First-principles data

Calculations on CrCoF₆ (R3̄) with r2SCAN+rVV10 yield a unit cell volume (hexagonal axes) of 268.5 Å³ and a number of formula units Z of 3.
Calculations on β-silver selenide with DFT (LDA) (remark: doubtful: it relaxed to a cell whose proportions differ from the given one's by over 8%) yield a unit cell volume of 225.1 Å³ and a number of formula units Z of 4.
With DFT-PBEsol, we obtain for In₃Al₂PAs₄ (Imm2) a unit cell volume of 506.3 Å³, a number of formula units Z of 2 and a volume per atom of 25.31 Å³.
With PET-OMat-S+D3(BJ) (machine-learned potential), we obtain for AgCdPS4 (I-4) a unit cell volume of 330.2 Å³, a number of formula units Z of 2 and a volume per atom of 23.58 Å³.
With SevenNet-l3i5 (machine-learned potential), we obtain for antiperovskite tetracobalt nitride a unit cell volume (5 atoms) of 51.73 Å³ and a volume per atom of 10.35 Å³.
With PBEsol+D3(BJ), we obtain for Cd₃SnSe₃Te (P3m1) a unit cell volume of 242.1 Å³, a number of atoms in the cell of 8 and a volume per atom of 30.27 Å³.
Calculations on CrC₂ (P6/mmm) with SCAN (remark: not the ground state) yield a unit cell volume of 23.99 Å³ and a number of atoms in the cell of 3.
With r2SCAN+rVV10, we obtain for Ir₂VO₇ (P2₁/c) a unit cell volume of 414.8 Å³, a number of formula units Z of 4 and a volume per atom of 10.37 Å³.
Calculations on YPtZn (I4mm) with DFT-PBE yield a unit cell volume of 117.5 Å³ and a number of formula units Z of 2.
With hybrid DFT (HSE06), we obtain for Al₅N₂P₂As (R3m) a unit cell volume (hexagonal axes, 30 atoms) of 495.4 Å³ and a volume per atom of 16.51 Å³.
With PET-MAD-S 1.6+D3(BJ) (machine-learned potential), we obtain for At₂Br₅Cl (Cm) a unit cell volume of 558.7 Å³ and a number of formula units Z of 2.
With DFT (r2SCAN), we obtain for cubic antiperovskite Ca₃SbN a unit cell volume of 113.8 Å³, a number of atoms in the cell of 5 and a volume per atom of 22.76 Å³.
Calculations on Ga₃Sn (Cm) with PET-OMat-S (machine-learned potential) yield a unit cell volume (Z = 2) of 184.8 Å³.
Calculations on Sr₂Ga₃Ge (Fmmm) with DFT (r2SCAN) yield a unit cell volume (48 atoms) of 1209 Å³.
Calculations on Na₃AuI₂ (I4/mmm) with PET-MAD-S 1.6 (machine-learned potential) yield a unit cell volume of 372.8 Å³ and a number of formula units Z of 2.
With DFT (r2SCAN), we obtain for AgHg₂AsO₄ (Pbam) a unit cell volume of 532.2 Å³ and a number of atoms in the cell of 32.
With DFT (r2SCAN), we obtain for L10 TiRh a unit cell volume (2 atoms) of 29.44 Å³.
Calculations on CuAu-ordered Ga₂AsP with RPBE yield a unit cell volume of 92.75 Å³ and a number of atoms in the cell of 4.
With MEAM (force field), we obtain for Ir (P63/mmc) a unit cell volume of 56.65 Å³, a number of atoms in the cell of 4 and a volume per atom of 14.16 Å³.
With N12, we obtain for Ta₂Mo₃ (I4/mmm) a unit cell volume (10 atoms) of 162.1 Å³.
Calculations on Ta₆Mo (C2/m) with DFT (r2SCAN) yield a unit cell volume (Z = 2) of 246.8 Å³.
With DFT (r2SCAN), we obtain for Cu₂SnSeS₂ (Cmc2₁) a unit cell volume (24 atoms) of 505.0 Å³.
Calculations on Hf₄InC₂Sb (P6̄m2) with DFT-PBEsol yield a unit cell volume of 136.5 Å³ and a number of formula units Z of 1.
Calculations on InPd₅As (P4/mmm) with DFT-PBEsol yield a unit cell volume (Z = 1) of 110.7 Å³ and a volume per atom of 15.81 Å³.